Simulation summary

LiGaS2 (space group I-42d) was studied in DFT (r2SCAN), where its unit-cell volume equals 319.7 Å³ and its number of atoms in the cell equals 16.
Within DFT (PBEsol), orthorhombic Sn2Pb2CGe3 (space group Pmm2) is found to have a unit cell volume of 211.4 Å³ and a number of atoms in the cell of 8.
Within DFT (r2SCAN), CsAlF4 (space group I41/a) is found to have a unit cell volume (24 atoms) of 475.7 Å³ and a volume per atom of 19.82 Å³.
rhombohedral Cd3ZnSe4 (space group R3m) was studied in PET-MAD-S 1.6+D3(BJ) (machine-learned potential), where its unit cell volume (hexagonal axes) equals 643.1 Å³ and its number of formula units Z equals 3.